Computed values

Crystal	Symmetry	Theory	Bulk modulus [GPa]
AgSeF₆	P312, no. 149	DFT (r2SCAN)	31
Mn2RuAl2Ge	P4/mmm	DFT (r2SCAN)	116
Ni₄Sb₃Te₂	R3̄m, no. 166	DFT (r2SCAN)	44
Ta₂VMo₂	R3̄m, no. 166	PET-MAD-S 1.6 (machine-learned potential)	170
Pt₇Sn	Fm3̄m, no. 225	PET-MAD-S 1.6 (machine-learned potential)	233
Ca2MnO3	P-3m1	r2SCAN+U	129
Sn5C3	I-42m	DFT (PBEsol)	93
ZnC₄N₂S₄O₈F₁₂	P2₁/c, no. 14	r2SCAN+rVV10	16